DFT results

[r²SCAN+rVV10] Au2SiS4 (space group P2/m): average volume per atom = 24.5 Å³/atom